Computed values

When AgInMg [I4mm] is calculated with r²SCAN, the energy above the hull (EAH) is 44 meV atom⁻¹, the crystal binding energy relative to isolated atoms is 2.44 eV per atom, the electronic density of states at the Fermi level N(E_F) is 0.26 per eV per atom, the γ_band is 1.83 mJ/(mol K²) and the mass density is 6.76 g/cm^3.

When Mg2Au3Zn2 [Cmmm] is calculated with r²SCAN, the energy above the hull (EAH) is 55 meV atom⁻¹, the crystal binding energy relative to isolated atoms is 2.76 eV per atom, the electronic density of states at the Fermi level N(E_F) is 0.25 per eV per atom, the γ_band is 4.13 mJ/(mol K²), the mass density is 10.65 g/cm^3 and the E_form (SOC) is -0.389 eV per atom.